When BeAl2C2 (P-3m1) is calculated with r2SCAN, the total spin moment per formula unit is 0.00 μB.
We ran r2SCAN on MnCuSe₂O₆ (P2₁/c) (remark: another spin order may be lower) and found that its total spin moment per formula unit is 4.0 μB.
When VBaSe₃ (Pm3̄m) is calculated with r2SCAN (remark: another spin order may be lower), the total spin moment per formula unit is 1.18 μB.
When MnIr2Al3 (P4/mmm) is calculated with LDA (remark: other calculations of this phase find no net moment), the total spin moment per formula unit is 1.48 μB.
We ran r2SCANh on Nb₂Sc₆C₇ (Fm3̄m) (remark: the magnetic order is undecided) and found that its total spin moment per formula unit is 0.88 μB.
When PbMnO₃ (R3̄) is calculated with r2SCAN, the total spin moment per formula unit is 0.00 μB.
When VGeO₄ (I4̄) is calculated with PBEsol+SOC, the total spin moment per formula unit is 1.00 μB.
We ran HSE06+D3 on ZnAg₂GeTe₄ (I4̄) and found that its total spin moment per formula unit is 0.00 μB.
When AlCdCoRu (P4mm) is calculated with PBE (remark: another spin order may be lower), the total spin moment per formula unit is 1.20 μB.
We ran PBE on CeZn5 (P6/mmm) (remark: doubtful: the pseudopotential, basis or grid may have caused an error; other calculations of this phase find no net moment) and found that its total spin moment per formula unit is 1.12 μB.
When Heusler InCu₂Dy is calculated with r2SCAN (remark: 4f moments left out), the total spin moment per formula unit is 0.00 μB.
We ran r2SCAN+D3 on SiH₄ (I4̄3m) and found that its total spin moment per formula unit is 0.00 μB.